DFT results

## 2H-AgAlO2
r²SCAN0 results
volume of the conventional unit cell (8 atoms): 86.72 Å³
volume per atom: 10.84 Å³

## TiW3 (space group P2/m, No. 10)
EAM (force field) results
cell volume: 65.36 Å³
number of atoms in the cell: 4

## Al5Sb3PAs (space group P1, No. 1)
GGA-PBE results
unit cell volume (10 atoms): 266.8 Å³

## AlN (space group P4/nmm, No. 129)
r²SCAN+rVV10 results
unit cell volume (4 atoms): 46.64 Å³

## xenotime-type ScAsO4
r²SCAN results
unit-cell volume: 276.7 Å³
number of formula units Z: 4
volume per atom: 11.53 Å³

## orthorhombic Ti3Sn
r²SCAN+D3(BJ) results
unit-cell volume: 279.1 Å³
number of formula units Z: 4
volume per atom: 17.44 Å³

## Ca3Ga3Ge2SbO14 (space group P321, No. 150)
GGA-PBEsol results
volume of the conventional unit cell: 290.5 Å³
number of formula units Z: 1

## Na2InGaTe4 (space group Fmm2)
GGA-PBEsol results
volume of the conventional unit cell: 1140 Å³
number of atoms in the cell: 32
volume per atom: 35.62 Å³

## Pd3Fe7 (space group C2/m, No. 12)
r²SCAN results
unit-cell volume (Z = 2): 263.3 Å³

## MoCr2Si6 (space group C222, No. 21)
PET-OMat-S (machine-learned potential) results
cell volume V: 224.9 Å³
number of formula units Z: 2
volume per atom: 12.49 Å³

## Cu4Sb (space group I4/m, No. 87)
HSE12 results
volume of the conventional unit cell (Z = 2): 142.2 Å³
volume per atom: 14.22 Å³

## MnFe4Ni15 (space group P4/mmm)
GGA-PBEsol results
cell volume V (Z = 1): 213.1 Å³

## Hf2Ta2C3N (space group Pmmm)
DFT-LDA results
unit-cell volume: 89.64 Å³
number of atoms in the cell: 8

## LuRuZn4 (space group F-43m, No. 216)
HSE results
volume of the conventional unit cell (24 atoms): 366.7 Å³

## cristobalite-type GeO2 (space group P41212, No. 92)
GGA-PBE results
cell volume (12 atoms): 189.4 Å³

## delta-WN (space group P-6m2, No. 187)
PW91 results
conventional cell volume (2 atoms): 20.74 Å³

## W3Mo (space group P-1, No. 2)
PW91 results
unit cell volume: 129.0 Å³
number of atoms in the cell: 8

## SrHf2TaN5 (space group Cm, No. 8)
GGA-PBEsol results
cell volume (Z = 2): 243.5 Å³

## YAgSe2 (space group R-3m, No. 166)
GGA-PBEsol results
conventional cell volume (hexagonal axes, Z = 3): 275.5 Å³

## B2 IrAl
PET-OMat-S (machine-learned potential) results
cell volume V (Z = 1): 27.39 Å³

## ZrTi2SiO8 (space group Cmmm, No. 65)
rigid-ion Morse (force field) results
unit cell volume: 251.8 Å³
number of atoms in the cell: 24
volume per atom: 10.49 Å³

## MgCdS2 (space group R3m)
LAK results
volume of the conventional unit cell (hexagonal axes): 295.4 Å³
number of atoms in the cell: 12

## Sn3C2Ge (space group Imm2, No. 44)
r²SCAN results
unit cell volume: 235.6 Å³
number of atoms in the cell: 12

## Ca2CuIn (space group Cm, No. 8)
r²SCAN results
unit cell volume: 1656 Å³
number of formula units Z: 16